DFT results

With r2SCAN, we obtain for FeNi2Pt2 in Cmmm a total magnetic moment of 5.51 μB/formula unit.